crystal; symmetry; functional; result; experimental value
LaB6; Pm-3m; r²SCAN, fully quasi-harmonic; orientationally averaged coefficient of linear thermal expansion αL at 300 K from fully quasiharmonic r²SCAN calculations 5.3 ×10⁻⁶ K⁻¹; linear thermal expansion coefficient 6.4 10⁻⁶/K (mean from 293 K to between 773 and 1073 K, X-ray lattice constants)
tungsten aluminum boride MAB phase; -; r2SCAN; "orientationally averaged coefficient of linear thermal expansion αL at 300 K from fully quasiharmonic r²SCAN calculations 6.7 ×10⁻⁶ K⁻¹; proportion of the positive part of the thermal expansion coefficient α at 300 K cancelled by phonons with Grüneisen parameter γ < 0, from the r2SCAN functional 0.0 %"; -